formula  space group  theory  volume of the conventional unit cell [Å³]  number of formula units Z  volume per atom [Å³]
W2RhNi8  C2/m, monoclinic  DFT (PBEsol)  253.9  2  11.54